First-principles data

Q: What does r²SCAN give for ScAsO$_{3}$ in Pnma?
A: The unit cell volume is 238.4 Å³, the number of formula units Z is 4 and the volume per atom is 11.92 Å³.

Task: estimate the PBEsol result for MgRu2ZnGa2 in P-3m1.
Answer: volume of the conventional unit cell 84.74 Å³, number of atoms in the cell 6 and volume per atom 14.12 Å³

Q: What does PET-OMat-S (machine-learned potential) give for Nb$_{3}$CrAl$_{2}$C$_{2}$ in P3m1?
A: The unit cell volume (8 atoms) is 111.8 Å³.

Task: estimate the r2SCAN+D3(BJ) result for TaWS$_{2}$Se$_{2}$ in P$\bar{6}$m2.
Answer: cell volume V (6 atoms) 119.7 Å³

Task: estimate the PET-OMAD-S (machine-learned potential) result for Mg$_{3}$Ir$_{2}$RhSi$_{3}$ in P$\bar{6}$2m.
Answer: cell volume V 129.9 Å³, number of formula units Z 1 and volume per atom 14.43 Å³

Q: What does r²SCAN give for MgNi6P4 in P-6m2?
A: The unit cell volume is 129.7 Å³, the number of atoms in the cell is 11 and the volume per atom is 11.79 Å³.

Q: What does MACE-MPA-0 (machine-learned potential) give for rhombohedral CoLa$_{2}$MnO$_{6}$?
A: The volume of the unit cell (hexagonal axes, Z = 3) is 368.1 Å³.

Task: estimate the r²SCAN result for TaNi$_{2}$Pd in P2$_{1}$/m.
Answer: volume of the conventional unit cell 316.1 Å³ and number of atoms in the cell 24

Task: estimate the r2SCAN+rVV10 result for CH5ClNO3PZn in P21/c.
Answer: unit cell volume (52 atoms) 561.6 Å³

Task: estimate the r²SCAN result for SnPbGeCSi$_{8}$ in P1.
Answer: cell volume V 247.5 Å³ and number of formula units Z 1

Task: estimate the r2SCANh result for Cu$_{2}$CdO$_{4}$ in I4$_{1}$/a.
Answer: unit-cell volume (Z = 4) 295.7 Å³

Q: What does PBE give for HfTi2VSe8 in Pmmm?
A: The volume of the unit cell is 283.0 Å³, the number of formula units Z is 1 and the volume per atom is 23.59 Å³.

Q: What does LDA give for sodium tetrathioarsenate in I$\bar{4}$3m?
A: The unit cell volume is 324.1 Å³ and the number of atoms in the cell is 16.

Task: estimate the PBEsol result for In4SnC2Se in P-6m2.
Answer: cell volume V (8 atoms) 150.0 Å³

Task: estimate the LDA result for Pb5C3Ge2 in P3m1.
Answer: cell volume 214.7 Å³ and number of formula units Z 1

Q: What does r²SCAN give for LiMnGe2O6 in C2/c?
A: The cell volume V is 428.0 Å³ and the number of formula units Z is 4.